TaZr$_2$ in #191 was studied in LDA, where its volume of the unit cell equals 59.13 Å³, its number of atoms in the cell equals 3 and its volume per atom equals 19.71 Å³.
Hf2Bi in P4/nmm was studied in r2SCAN, where its volume of the unit cell (6 atoms) equals 149.2 Å³ and its volume per atom equals 24.87 Å³.
Within PBEsol, Sc5Te6Se2 in C2/m is found to have a volume of the unit cell (78 atoms) of 2156 Å³ and a volume per atom of 27.64 Å³.
Within TM, Mg$_5$RhAg in #123 is found to have a volume of the unit cell (7 atoms) of 135.4 Å³ and a volume per atom of 19.34 Å³.
perovskite MgGeO3 in Pnma was studied in MACE-MPA-0 (machine-learned potential), where its volume of the unit cell (Z = 4) equals 190.4 Å³.
Within PBE+U, Y2MoCrO7 in Imma is found to have a volume of the unit cell (Z = 4) of 536.8 Å³.
Within r2SCAN, thortveitite-type Cd$_2$V$_2$O$_7$ is found to have a volume of the unit cell of 312.1 Å³, a number of formula units Z of 2 and a volume per atom of 14.19 Å³.
InGaAl₂SbAs₃ in Amm2 was studied in PBEsol, where its volume of the unit cell (16 atoms) equals 409.7 Å³ and its volume per atom equals 25.61 Å³.
Within r2SCAN, SrPdAuSn$_2$ in #129 is found to have a volume of the unit cell of 240.3 Å³ and a number of formula units Z of 2.
LaPt2In in P63/mmc was studied in r2SCAN, where its volume of the unit cell (Z = 2) equals 176.3 Å³ and its volume per atom equals 22.04 Å³.
Within rVV10, GaB$_2$P$_3$ in #44 is found to have a volume of the unit cell (Z = 2) of 174.1 Å³ and a volume per atom of 14.50 Å³.
SiGeO$_4$ in #65 was studied in PET-OMAD-S (machine-learned potential), where its volume of the unit cell (12 atoms) equals 103.4 Å³ and its volume per atom equals 8.616 Å³.
elpasolite Cs$_2$NaYF$_6$ was studied in PET-OMat-S (machine-learned potential), where its volume of the unit cell (Z = 4) equals 776.0 Å³ and its volume per atom equals 19.40 Å³.
Within PBEsol, MnCo$_2$Ni$_9$ in #123 is found to have a volume of the unit cell of 126.8 Å³ and a number of atoms in the cell of 12.
Within optB88-vdW, Hf2Ta2CN in Cmmm is found to have a volume of the unit cell (Z = 2) of 177.0 Å³.
Within LDA, Nb$_2$WMoSi$_8$ in #35 is found to have a volume of the unit cell of 328.4 Å³ and a number of formula units Z of 2.
Within LDA+U, K2AgFeF6 in Fm-3m (remark: not the ground state) is found to have a volume of the unit cell (40 atoms) of 582.5 Å³.
Within r2SCAN, RaPd$_3$ in #166 is found to have a volume of the unit cell (hexagonal axes) of 763.2 Å³ and a number of formula units Z of 9.
Within r2SCAN+U, Mg$_4$Co$_2$GeO$_8$ in #156 is found to have a volume of the unit cell of 443.7 Å³ and a number of atoms in the cell of 45.
Within PET-OMat-S (machine-learned potential), Sr2HfSnO6 in Fm-3m is found to have a volume of the unit cell (Z = 4) of 560.8 Å³ and a volume per atom of 14.02 Å³.
Within r2SCAN+U, Na2Ce2Cl7 in Imm2 is found to have a volume of the unit cell of 547.6 Å³, a number of formula units Z of 2 and a volume per atom of 24.89 Å³.
Within PBEsol, CaRh2GaGe in I4mm is found to have a volume of the unit cell of 176.6 Å³ and a number of formula units Z of 2.
Within LDA, zinc-blende GaAs is found to have a volume of the unit cell (Z = 4) of 178.6 Å³ and a volume per atom of 22.33 Å³.
LaYb2N3 in P21/m was studied in r2SCAN, where its volume of the unit cell (12 atoms) equals 183.1 Å³.
Within PBEsol, Sr$_6$GeN$_2$S in #123 is found to have a volume of the unit cell (Z = 1) of 258.3 Å³.
La$_{31}$IrO$_{48}$ in #148 was studied in HSE06, where its volume of the unit cell (hexagonal axes, Z = 3) equals 4315 Å³ and its volume per atom equals 17.98 Å³.
Within r2SCAN, Sr$_2$YPSe$_6$ in #2 is found to have a volume of the unit cell of 1209 Å³, a number of formula units Z of 4 and a volume per atom of 30.22 Å³.
Within SevenNet-l3i5 (machine-learned potential), TiIrO$_4$ in #14 is found to have a volume of the unit cell (12 atoms) of 131.1 Å³.
Within PET-MAD-S 1.6 (machine-learned potential), spinel ZnGa$_2$O$_4$ in #227 is found to have a volume of the unit cell (Z = 8) of 577.8 Å³ and a volume per atom of 10.32 Å³.
Within MACE-MPA-0 (machine-learned potential), MnPd$_4$Cu$_3$Ni in #42 is found to have a volume of the unit cell (36 atoms) of 494.5 Å³.
BeCu$_2$ZrS$_4$ in #42 was studied in PBEsol, where its volume of the unit cell equals 571.5 Å³ and its number of formula units Z equals 4.
NiIr$_4$Ga$_5$ in #123 was studied in r2SCAN, where its volume of the unit cell equals 134.8 Å³, its number of atoms in the cell equals 10 and its volume per atom equals 13.48 Å³.